DFT results

With LDA, we obtain for Li3NbO4 (space group I4/mmm) a cell volume (Z = 2) of 135.5 Å³. Calculations on AcN4PZn2 (space group I-42m) with r²SCAN yield a cell volume (16 atoms) of 199.7 Å³.